Calculated properties

When Rb5TlC2O6F2 [Pm] is calculated with vdW-DF2, the volume of the unit cell (16 atoms) is 313.1 Å³.
We ran r²SCAN on LaYCuZn [F4̄3m, No. 216] and found that its cell volume V (Z = 4) is 379.2 Å³.
We ran r²SCAN on Ce₂Pt₂In [P4/mbm, No. 127] and found that its volume of the conventional unit cell is 235.5 Å³, its number of formula units Z is 2 and its volume per atom is 23.55 Å³.
When ZrCl [P-3m1] is calculated with r2SCAN+rVV10, the unit cell volume is 88.48 Å³ and the number of formula units Z is 2.
We ran r²SCAN on CsRu₂Si₂ [I4/mmm, No. 139] and found that its cell volume V (10 atoms) is 250.5 Å³ and its volume per atom is 25.05 Å³.
We ran PET-OMat-S (machine-learned potential) on SnSi₅C₂Ge₄ [Cm, No. 8] and found that its unit cell volume is 444.9 Å³, its number of formula units Z is 2 and its volume per atom is 18.54 Å³.
We ran MACE-MPA-0 (machine-learned potential) on ScAlO3 [Cm] and found that its unit cell volume is 228.5 Å³ and its number of atoms in the cell is 20.
We ran PBEsol on CdMnSe2 [R3m] (remark: not the ground state) and found that its volume of the conventional unit cell (hexagonal axes, 12 atoms) is 315.8 Å³.
When HfSi₃O₈ [C2/m, No. 12] is calculated with PBE, the cell volume V (Z = 2) is 218.8 Å³ and the volume per atom is 9.117 Å³.
We ran r²SCAN on Sc₃Ni₂In₃ [P6̄2m, No. 189] and found that its volume of the conventional unit cell (Z = 1) is 151.6 Å³.
We ran r2SCAN+rVV10 on Mg₇Hg₂₄MoNSe₃₁ [R3m, No. 160] and found that its volume of the unit cell (hexagonal axes, 192 atoms) is 5341 Å³.
When V3P [Pm-3n] is calculated with r²SCAN, the conventional cell volume is 97.28 Å³ and the number of formula units Z is 2.
When RhCo₃Ni₂Pt₆ [I4/mmm, No. 139] is calculated with r²SCAN (remark: doubtful), the unit cell volume is 325.6 Å³ and the number of atoms in the cell is 24.
When LiAg₂₄Ca₇F₄₈ [Cm, No. 8] is calculated with HSE06, the volume of the unit cell (Z = 2) is 2618 Å³.
We ran PBEsol on InGaP₂ [Amm2, No. 38] and found that its volume of the unit cell (32 atoms) is 724.7 Å³.
When rock-salt TiC [Fm-3m] is calculated with PBE, the volume of the conventional unit cell (Z = 4) is 81.30 Å³ and the volume per atom is 10.16 Å³.
We ran LDA on Nb₆CoCu [Pm3̄, No. 200] and found that its volume of the conventional unit cell is 124.8 Å³ and its number of formula units Z is 1.
When Ti3Se [I-4] is calculated with r²SCAN, the cell volume is 519.4 Å³, the number of formula units Z is 8 and the volume per atom is 16.23 Å³.
We ran r2SCAN+rVV10 on BiTeI [P3m1] and found that its unit cell volume (3 atoms) is 115.3 Å³ and its volume per atom is 38.43 Å³.
When DyAgSb₂ [P4/nmm, No. 129] is calculated with r²SCAN, the unit-cell volume is 195.2 Å³ and the number of formula units Z is 2.
We ran r2SCAN+rVV10 on La₅Sb₄P [P3̄m1, No. 164] and found that its unit cell volume is 1997 Å³ and its number of formula units Z is 6.
When Ag₂HfCl₆ [R3̄, No. 148] is calculated with AM05, the cell volume (hexagonal axes, 27 atoms) is 697.6 Å³.
When Cs₂K₂Na₄Te₃Se [Pm, No. 6] is calculated with PBEsol, the unit cell volume is 425.1 Å³ and the number of formula units Z is 1.
We ran GFN1-xTB (tight binding) on Co₃NiSi₄ [R3, No. 146] and found that its unit cell volume (hexagonal axes) is 280.5 Å³ and its number of formula units Z is 3.
We ran PBE on B₂NP [R3m, No. 160] and found that its unit-cell volume (hexagonal axes) is 106.4 Å³, its number of atoms in the cell is 12 and its volume per atom is 8.868 Å³.
We ran r²SCAN on AgTe₂F₉ [P1̄, No. 2] and found that its unit cell volume (Z = 2) is 358.8 Å³ and its volume per atom is 14.95 Å³.
We ran LDA on PaNi₂OsBe₂ [Cmmm, No. 65] and found that its unit cell volume (Z = 2) is 146.6 Å³.
We ran r2SCAN+U on RbFeCrF₆ [I4̄m2, No. 119] and found that its cell volume is 259.4 Å³ and its number of formula units Z is 2.
When InP [R3̄m, No. 166] is calculated with PET-MAD-S 1.6+D3(BJ) (machine-learned potential), the volume of the unit cell (hexagonal axes, Z = 6) is 304.7 Å³.
We ran LDA on InTaF₆ [Fm3̄m, No. 225] and found that its volume of the conventional unit cell (32 atoms) is 756.2 Å³ and its volume per atom is 23.63 Å³.
When tetragonal spinel Zn₂TiO₄ is calculated with r²SCAN, the volume of the conventional unit cell is 303.4 Å³ and the number of formula units Z is 4.
When Cs₂TlMgBr₆ [Fm3̄m, No. 225] is calculated with r2SCAN+rVV10, the unit-cell volume is 1370 Å³ and the number of atoms in the cell is 40.